Within PBEsol, rock-salt calcium telluride is found to have a unit-cell volume of 249.8 Å³ and a number of formula units Z of 4.
Ca8InN4 (space group R-3m) was studied in BLYP, where its unit-cell volume (hexagonal axes) equals 1038 Å³ and its number of formula units Z equals 3.
Within r2SCAN, LaYP2 (space group R-3m) is found to have a unit cell volume (hexagonal axes, 12 atoms) of 304.6 Å³.
Within r2SCAN, O13Rb2Zr6 (space group C2/m) is found to have a cell volume of 667.8 Å³, a number of atoms in the cell of 42 and a volume per atom of 15.90 Å³.
CHfNTi (space group P3m1) was studied in vdW-DF-cx, where its unit cell volume equals 43.84 Å³, its number of formula units Z equals 1 and its volume per atom equals 10.96 Å³.
K2PtS2 (space group Cmc21) was studied in MACE-MPA-0 (machine-learned potential), where its unit cell volume (Z = 4) equals 509.8 Å³.
Within HSEsol, AlBaMg (space group I4/mmm) is found to have a volume of the conventional unit cell of 373.7 Å³, a number of formula units Z of 4 and a volume per atom of 31.14 Å³.
BaSm2Mo4O16 (space group C2/c) was studied in r2SCAN, where its volume of the conventional unit cell equals 1310 Å³, its number of formula units Z equals 4 and its volume per atom equals 14.24 Å³.
β-indium monoselenide was studied in HSE06+D3, where its cell volume V (Z = 4) equals 242.1 Å³.
AgLaO8SSe (space group P3m1) was studied in PBEsol, where its unit-cell volume equals 186.9 Å³, its number of formula units Z equals 1 and its volume per atom equals 15.57 Å³.
Hf2MoN3 (space group I4/mmm) was studied in MACE-MPA-0 (machine-learned potential), where its unit cell volume equals 136.0 Å³ and its number of formula units Z equals 2.
Hf2O6Ti (space group Pbcn) was studied in r2SCAN+rVV10, where its unit cell volume equals 406.4 Å³ and its number of atoms in the cell equals 36.
Within SG4, LiTaF6 (space group P42/mcm) is found to have a unit cell volume (Z = 2) of 199.8 Å³ and a volume per atom of 12.49 Å³.
Within r2SCAN, YZnSi (space group P63/mmc) is found to have a conventional cell volume (12 atoms) of 234.5 Å³ and a volume per atom of 19.54 Å³.
Ta2O5 (tantalum pentoxide) (space group C2/m) was studied in SevenNet-l3i5 (machine-learned potential), where its conventional cell volume (Z = 2) equals 260.5 Å³.
Within optB88-vdW, Ba2Zn3 (space group C2/m) is found to have a volume of the conventional unit cell (10 atoms) of 303.6 Å³.